Computed values

* tetragonal Zr$_{2}$Pt$_{9}$Bi (P4/mmm, no. 123): r²SCAN colour CIELAB (L*) 80, colour CIELAB (a*) 4, colour CIELAB (b*) -2, colour CIELAB (C*) 5
* tetragonal NbNiRh$_{2}$ (P4/mmm, no. 123): r²SCAN colour CIELAB (L*) 84, colour CIELAB (a*) 0.00, colour CIELAB (b*) 0.00, colour CIELAB (C*) 1